DFT results

We ran HSE06 on Tm2V2O7 [Fd-3m] (remark: 4f moments left out) and found that its size of the largest magnetic moment inside any vanadium atomic sphere is 0.82 μB.
We ran r2SCAN-L on zirconium triselenide [P2_1/m] (+1% isotropic strain within the (001) plane) and found that its energy at which optical absorption first reaches 10 per micrometre is 1.657 eV, its optical reflectivity at a wavelength of 589 nm is 32.48 %, its real refractive index (589 nm) is 3.549, its imaginary refractive index (589 nm) is 0.577, its real refractive index (193 nm) is 1.182 and its imaginary refractive index (193 nm) is 2.083.
When Tl4TeO5 [P-1] is calculated with r²SCAN, the heat of formation is -0.92 eV/atom.
When Li2CuHgF6 [P21/c] is calculated with r2SCAN+U, the minimum lithium–fluorine bond distance d_min is 1.88 Å, the minimum copper–fluorine bond distance d_min is 1.90 Å and the minimum mercury–fluorine bond distance d_min is 2.25 Å.
When stephanite (Ag5SbS4) is calculated with r²SCAN, the maximum phonon frequency is 345 cm^-1.
When ordered LuGaSi0.5Ge1.5O7 [C2/m] is calculated with r²SCAN, the average distance between Lu and its 2 nearest neighbours is 2.223 Å and the average distance between Ga and its 2 nearest neighbours is 1.931 Å.
When the 99Ru Mössbauer spectrum of EuRu2Ge2 [I4/mmm] is calculated with r²SCAN, the δ(Ru) relative to metallic Ru is -0.46 mm/s, the Ru quadrupole coupling constant is 0.46 mm/s, the EFG Vzz (Ru) is 5.99 ×10²¹ V/m² and the electric field gradient asymmetry η at the ruthenium nucleus is 0.00.
We ran r²SCAN on Sc2PdPt9 intermetallic [P4/mmm] and found that its ε′(633 nm) is 0.05 and its absorptive part ε2 of the complex permittivity for 633 nm light is 25.
We ran SevenNet-0 (machine-learned potential) on Ni3In2Ge (nickel indium germanide) [P6/mmm] and found that its minimum optical phonon frequency ω_min at the Γ point (imaginary modes negative) is 71.11 cm^-1.
When FeNa2GeCl6 [P1] is calculated with r2SCAN+U, the effective electron mass at 25° to the [1−11] direction is 3.8 m0, the effective mass of electrons at an angle of 13° to the crystallographic b axis is 6.8 m0 and the conduction-band effective mass 15° off the bc-plane normal is 8.8 m0.
We ran GGA-PBEsol on ordered Ge0.2Si0.8C [P3m1] and found that its minimum optical phonon frequency ω_min at the Γ point (imaginary modes negative) is 130.1 cm^-1.
We ran r²SCAN on V_Ge–V_O in alpha-quartz germanium dioxide (remark: the host may rearrange around v_Ge–v_O(0); v_Ge–v_O(0) may not be converged; v_Ge–v_O can rearrange into a lower defect; v_Ge can rearrange into a lower defect) and found that its Eb ((V_Ge–V_O)^{0} formed from V_Ge^{0} + V_O^{0}, energy released on pairing) is 3.75 eV.